First-principles data

Crystal & Space group & System & Method & Result \\
\hline
orthorhombic CoW & #51 & +1.5% biaxial strain in the (001) plane & LDA & lowest optical phonon at the zone centre (negative if imaginary) 74.47 cm⁻¹ \\
ZnScInO4 & Imma & - & r²SCAN & electrons per atom (filled shells, In 5p) 0.7; band centre from the valence band top (filled shells, In 5p) -2.93 eV; electrons per atom (filled shells, O 2p) 5.1; band centre from the valence band top (filled shells, O 2p) -1.91 eV \\
monoclinic Cd$_{2}$CeMnO$_{6}$ & #14 & - & r²SCAN+U & distance to the next valence band of its spin 0.08 eV \\
monoclinic CoHfZn$_{11}$ & #12 & - & r²SCAN & states at Fermi level with spin-orbit coupling 0.33 per eV per atom; cohesive energy with spin-orbit coupling 2.17 eV/atom \\
tetragonal Pd$_{3}$PtSe$_{4}$ & #84 & - & r²SCAN & volume 20.1 Å³ per atom \\
tetragonal NiSnSr & #129 & - & r²SCAN & mean Bader basin volume (Sr) 21.9 Å³; mean Bader basin volume (Ni) 17.4 Å³; mean Bader basin volume (Sn) 36.0 Å³ \\
monoclinic CrCsLiO$_{4}$(011) slab & #14 & no spin & r²SCAN & surface energy 0.28 J/m² \\
hexagonal Ba$_{3}$P$_{4}$Sb$_{2}$Sr$_{3}$ & #189 & - & r²SCAN+rVV10 shifted to the HSE06 gap & calculated onset above band gap 0.72 eV; onset of direct absorption at 10 per μm 2.04 eV \\